Simulation summary

Q: What does HSE06 give for Ba4O3Cl2 [P-62m, #189]?
A: The calculated bandgap energy is 2.6 eV.